According to r2SCAN+rVV10, Zn2Sr3As4 [C2/m] has a mean Bader basin volume (Sr) of 19.2 Å³, a mean Bader basin volume (Zn) of 15.9 Å³ and a mean Bader basin volume (As) of 32.9 Å³.
According to derived from diffusion Monte Carlo on cohesion (with LDA's fixed nodes) and from the RPA on formation and cohesion (on r2SCAN's orbitals), BaMg2Sb2 [P-3m1] has a shortfall of the RPA's cohesive energy of -0.01 eV per atom.
At the HSE06 level, pyrochlore thulium stannate (remark: 4f levels left out) shows a calculated least direct gap of 4.50 eV, a calculated band gap with spin-orbit coupling of 4.48 eV and a calculated least direct gap with spin-orbit coupling of 4.48 eV.
At the r2SCAN+U level, NiMgO2 [R-3m] shows a mean electron effective mass of 3.20 electron masses.